Computed values

r2SCAN run on CoCaOS in P63mc finished: current spin polarization P (maximized over direction) = 0.0 %, max. AM spin splitting = 0.00 eV, mean altermagnetic spin-splitting energy ⟨ΔE⟩ = 0.000 eV, energy of the lowest non-altermagnetic order relative to the lowest altermagnetic order = -28.4 meV per magnetic atom
r2SCAN+D4 run on orthorhombic ZnCl2 finished: total magnetic moment per atom = 0.0 Bohr magnetons per atom